Simulation summary

According to PET-MAD, quasi-harmonic to first order, at constant pressure (on a structure that the potential relaxed and DFT didn't), Ti2AlB2 (P-6m2) has a heat capacity at constant pressure at 300 K by a learned potential of 92.5 J/(mol K). According to a learned potential, quasi-harmonic to first order, at constant pressure, on a structure that the potential relaxed and DFT didn't, NaCuTe (P-6m2) has a heat capacity at constant pressure at 300 K by a learned potential of 74.4 J/(mol K). At the a learned potential, quasi-harmonic to first order, at constant pressure, on a structure that the potential relaxed and DFT didn't level, Nd2Ni3As4 (P-4m2) shows a heat capacity at constant pressure at 300 K by a learned potential of 216.9 J/(mol K). According to a learned potential, quasi-harmonic to first order, at constant pressure, on a structure that the potential relaxed and DFT didn't, Mg4Ir7Sb6 (Im-3m) has a heat capacity at constant pressure at 300 K by a learned potential of 410 J/(mol K). At the a learned potential, quasi-harmonic to first order, at constant pressure, on a structure that the potential relaxed and DFT didn't level, SmDyCuCoO6 (R3) shows a heat capacity at constant pressure at 300 K by a learned potential of 203 J/(mol K). At the a learned potential, quasi-harmonic to first order, at constant pressure, on a structure that the potential relaxed and DFT didn't level, NaZr3N4 (Pm-3m) shows a heat capacity at constant pressure at 300 K by a learned potential of 156.8 J/(mol K). According to a learned potential, quasi-harmonic to first order, at constant pressure, on a structure that the potential relaxed and DFT didn't, Cs2BaBr4 (I-42d) has a heat capacity at constant pressure at 300 K by a learned potential of 184.1 J/(mol K). At the a learned potential, quasi-harmonic to first order, at constant pressure, on a structure that the potential relaxed and DFT didn't level, defect chalcopyrite cadmium indium telluride (CdIn2Te4) shows a heat capacity at constant pressure at 300 K by a learned potential of 170.8 J/(mol K). At the a learned potential, quasi-harmonic to first order, at constant pressure, on a structure that the potential relaxed and DFT didn't level, KHgP (P6_3/mmc) shows a heat capacity at constant pressure at 300 K by a learned potential of 73.2 J/(mol K). According to a learned potential, quasi-harmonic to first order, at constant pressure, on a structure that the potential relaxed and DFT didn't, BaOs4As12 (Im-3) has a heat capacity at constant pressure at 300 K by a learned potential of 401 J/(mol K). According to a learned potential, quasi-harmonic to first order, at constant pressure, on a structure that the potential relaxed and DFT didn't, Ca4Rh6TlP6 (Im-3m) has a heat capacity at constant pressure at 300 K by a learned potential of 394 J/(mol K). According to a learned potential, quasi-harmonic to first order, at constant pressure, on a structure that the potential relaxed and DFT didn't, LuMn2B6 (Immm) has a heat capacity at constant pressure at 300 K by a learned potential of 146.7 J/(mol K).